{"formula": "KAlTe2", "sg": "I4/mcm", "xc": "r²SCAN", "mean atomic volume [Å³ per atom]": 32.7}
{"formula": "Rh3In2Sn2", "sg": "R-3m, #166", "xc": "r²SCAN", "ε″ (interband, 0.5 eV)": 31, "ε″ (interband, 0.75 eV)": 31, "ε″ (interband, 1 eV)": 31, "ε″ (interband, 1.25 eV)": 35, "ε″ (interband, 1.5 eV)": 26, "ε″ (interband, 2 eV)": 15}
{"formula": "BaMg2AgGa", "sg": "I4mm, #107", "case": "neutral gallium-on-silver antisite, 25-atom cell", "xc": "HSEsol", "density of states within about 0.4 eV of the Fermi energy [states/eV per atom]": 0.520}
{"formula": "Cs2KInF6", "sg": "Fm-3m, #225", "case": "on the lattice of Cs2KNiF6", "xc": "HSE", "calculated direct gap Eg,dir [eV]": 8.624}
{"formula": "Cs4PaU3S12", "sg": "Im-3m, #229", "xc": "r2SCAN+rVV10", "mean atomic volume [Å³ per atom]": 28.6}
{"formula": "Ruddlesden–Popper SrLa2Fe2O7", "sg": "I4/mmm, #139", "xc": "r2SCAN+U", "ΔE to next VB (same spin) [eV]": 0.00}
{"formula": "Rb3YF7", "sg": "Cm, #8", "xc": "r2SCAN shifted to the HSE06 gap", "refractive index n at 20° from [100] (λ = 589 nm)": 1.41, "refractive index n for 589 nm light polarised at 61° to the c axis": 1.46, "refractive index along the b axis at 589 nm": 1.56}
{"formula": "MoAlGe", "sg": "Fdd2", "xc": "r²SCAN", "theoretical density [g/cm^3]": 7.25, "cohesive energy [eV/atom]": 4.62, "density of states at the Fermi level [per eV per atom]": 0.588}